Simulation summary

Calculations on ilmenite-type LiTaO3 with MACE-MPA-0 (machine-learned potential) yield a unit cell volume (hexagonal axes, Z = 6) of 347.8 Å³. Calculations on KBiTe2 (No. 166) with DFT-r2SCAN yield a unit cell volume (hexagonal axes, Z = 3) of 446.9 Å³.